Calculated properties

MnRhZn2 (I4/mmm) by r²SCAN => net magnetization 1.07 μB/atom
La₆RhTe₂ (P-62m, no. 189) by r²SCAN+rVV10 => net magnetization 0.07 μB/atom
Rb₂KGdI₆ (C2, no. 5) by r²SCAN+rVV10 => net magnetization 0.70 μB/atom
vanadium(IV) selenide (VSe₂) (P-3m1, no. 164), spins alternating (10-11) planes by HSE06+D3(BJ) (remark: doubtful) => net magnetization 0.00 μB/atom
CsFe2As2 (I4/mmm) by r²SCAN => net magnetization 0.00 μB/atom
ZnBe₂N₂ (R-3m, no. 166) by r²SCANh => net magnetization 0.00 μB/atom
ZnBe₂S₃ (I-4, no. 82) by r²SCAN+rVV10 => net magnetization 0.00 μB/atom
Li3UO4 (I4/mmm), +3% uniaxial strain along [100], other dimensions held by HSE => net magnetization 0.12 μB/atom
CrGaBr₂F (P4/mmm, no. 123), spins alternating (001) planes by HSE => net magnetization 0.00 μB/atom
rutile-type nickelous fluoride by r²SCAN (remark: in its own antiferromagnetic order) => net magnetization 0.00 μB/atom
CeMgN2 (R-3m) by r²SCAN => net magnetization 0.00 μB/atom
Na₃CrO₄ (P2₁, no. 4) by r²SCAN+U => net magnetization 0.12 μB/atom